Calculated properties

CoPtRuO6 (P-31c, #163) / r2SCAN+U / Co-projected mean phonon frequency 192 cm⁻¹ / Pt-projected mean phonon frequency 188 cm⁻¹ / Ru-projected mean phonon frequency 228 cm⁻¹ / O-projected mean phonon frequency 458 cm⁻¹
P-6m2 MoP(10-10) on Fm-3m Na2O(111) / r2SCAN+rVV10 (remark: this method failed a lab check: work of separation) / W_sep 0.575 J/m2
Ca7(CN2)3F8 (R-3m) / r2SCANh / formation energy per atom -2.6 eV/atom
Fm-3m BaO(100) on P-3m1 CaMg2Sb2(0001) / r2SCAN+rVV10 with HSE06 band edges / valence band offset Ev(BaO) − Ev(CaMg2Sb2) -2.66 eV / conduction band offset Ec(BaO) − Ec(CaMg2Sb2) -0.612 eV
ZrSe3(001) [P21/m] covered by Au(111) [Fm-3m] / r2SCAN+rVV10 (remark: this method failed a lab check: work of separation) / W_sep 0.734 J/m2
K2ScNpTe4 (P2/m) / r2SCAN+rVV10 shifted to the HSE06 gap / theoretical absorption edge offset above Eg 0.02 eV / E_onset (direct absorption, α = 10/μm) 2.11 eV / linear absorption coefficient (direct transitions, 589 nm) 9.9 per μm / theoretical maximum power conversion efficiency of a 0.5 μm thick solar cell from direct absorption 27.3 %
Y2NiSn4 (Amm2) / r2SCAN meta-GGA / second-order elastic constant C11 133 GPa / second-order elastic constant C12 41.3 GPa / second-order elastic constant C13 58.5 GPa / second-order elastic constant C22 123 GPa / second-order elastic constant C23 55.3 GPa / second-order elastic constant C33 94.3 GPa
ZrTiCr4 (F-43m, #216) / r2SCAN meta-GGA / modulus of the titanium nuclear quadrupole coupling e²Qq/h 7.90 MHz / max. NQR freq. (Ti) 1.68 MHz / electric field gradient (EFG) Vzz at chromium nuclei -1.63 ×10²¹ V/m² / (Vxx − Vyy)/Vzz at the Cr site 0.64 / modulus of the chromium nuclear quadrupole coupling e²Qq/h 5.90 MHz / max. NQR freq. (Cr) 3.14 MHz
AgMg2GaSe4 (I-42m, #121) / an optimally tuned hybrid with spin-orbit coupling / theoretical bandgap 3.1 eV
Ca4Cu3In (Pmm2) / r2SCAN meta-GGA / compression modulus 37 GPa
Hg6ZnS2Se5 (R3m) / PBE0 / theoretical lowest direct band-gap energy E_dir 0.645 eV
B4TeO8 (C2/c, #15), absolute temperature 600 K / r2SCAN meta-GGA / phonon thermal conductivity (κph) 5.1 W/mK / lattice thermal conductivity κ_pure of isotopically pure material 5.1 W/mK / lattice thermal conductivity at a grain size of 100 nm 4.2 W/mK / phononic thermal diffusivity 1.3 mm²/s / CV/V 3.85 MJ/(m³ K) / anharmonic linewidth/frequency (heat-capacity-weighted, %) 2.4
Mg2AgAu5 (I4/mmm, #139) / r2SCAN meta-GGA / electric field gradient (EFG) Vzz at magnesium nuclei 0.23 ×10²¹ V/m² / (Vxx − Vyy)/Vzz at the Mg site 0.30 / modulus of the magnesium nuclear quadrupole coupling e²Qq/h 1.11 MHz / max. NQR freq. (Mg) 0.327 MHz / electric field gradient (EFG) Vzz at silver nuclei -3.98 ×10²¹ V/m² / (Vxx − Vyy)/Vzz at the Ag site 0.00
CsCrTe2 (R3m, #160), at a pressure of 2 GPa / DFT (PBEsol) / relative volume variation -4.797 %
WSe2 on BiTeI / HSE06 with r2SCAN's spin-orbit shift / theoretical band gap Eg of WSe2 1.72 eV
epsilon-Ag3Sn (Pmmn, #59) / r2SCAN meta-GGA / formation energy per atom 0.0 eV/atom; vs experiment: formation enthalpy -16.7 kJ/mol (ε, 298 K, nominal composition Ag0.744Sn0.256, tin solution calorimetry)